{"compound": "Ag12Ti5SnS18", "space_group": "P3, No. 143", "method": "r2SCAN+rVV10", "total spin moment per formula unit [μB]": 0.00}
{"compound": "Sc2ZrOs2Cd", "space_group": "P4/mmm", "method": "DFT-r2SCAN", "total spin moment per formula unit [μB]": 0.00}